formula  space group  theory  result
Zn3Ni2Zr3  P-62m  r²SCAN  cell volume (Z = 1) 133.6 Å³; volume per atom 16.70 Å³
Cu4PtMn  C2/m  r²SCAN  volume of the unit cell (Z = 2) 152.6 Å³
PdPt2NiGe2  P3m1  r²SCAN  conventional cell volume 90.31 Å³; number of formula units Z 1
Cd2Pb2SSe3  Pm  r²SCAN  unit cell volume 203.2 Å³; number of formula units Z 1; volume per atom 25.40 Å³
SnHgCs2F6  Fm-3m  r²SCAN  cell volume 937.6 Å³; number of formula units Z 4; volume per atom 23.44 Å³
CuP2SbSe6  C2  PBE+D3(BJ)  volume of the conventional unit cell (Z = 2) 475.4 Å³; volume per atom 23.77 Å³
Rb2CuAgHfTe4  C222  r²SCAN  conventional cell volume 607.2 Å³; number of formula units Z 2
ZnNi  R-3m  GGA-PBEsol  volume of the conventional unit cell (hexagonal axes) 69.85 Å³; number of formula units Z 3
WC-type zirconium monotelluride  -  r²SCAN  unit cell volume 48.55 Å³; number of formula units Z 1
Ir3La3CsSi10  Pmmn  r²SCAN  cell volume V 1377 Å³; number of atoms in the cell 68
Al6NiRh3RuIr  Fmmm  SevenNet-l3i5 (machine-learned potential)  unit cell volume (96 atoms) 1284 Å³
iron carbonate (FeCO3)  C2/c  r2SCAN+U  unit cell volume (Z = 4) 195.8 Å³; volume per atom 9.790 Å³
TiSeS  P3m1  HSE06+D3  cell volume (3 atoms) 57.21 Å³; volume per atom 19.07 Å³
Sn8CoY2  P4/mmm  GGA-PBE  conventional cell volume (11 atoms) 271.3 Å³
Mg2CdZnTe4  R3m  GGA-PBE  unit cell volume (hexagonal axes, 24 atoms) 807.5 Å³
Te2As2Se  R-3m  PBEsol+D3  cell volume (hexagonal axes, 15 atoms) 385.6 Å³
VTa5  P2/m  PET-OMAD-S (machine-learned potential)  volume of the conventional unit cell 101.9 Å³; number of formula units Z 1
gadolinium oxytelluride (Gd2O2Te)  I4/mmm  GGA-PBE  conventional cell volume 200.8 Å³; number of formula units Z 2
PbSi4C5  R3m  r²SCAN  unit cell volume (hexagonal axes) 352.3 Å³; number of formula units Z 3
LiSr2RuO6  P21/c  r²SCAN  volume of the unit cell (20 atoms) 238.0 Å³; volume per atom 11.90 Å³
ZnCdMg2Se4  Cm  MACE-MPA-0 (machine-learned potential)  unit cell volume 433.1 Å³; number of atoms in the cell 16
BiLa2As  P4/mmm  AM05  unit cell volume (4 atoms) 128.3 Å³
Hf6PtSn  R-3  GGA-PBEsol  conventional cell volume (hexagonal axes) 475.8 Å³; number of formula units Z 3
GeC2Sn3Si2  P1  GGA-PBEsol  cell volume V 153.4 Å³; number of formula units Z 1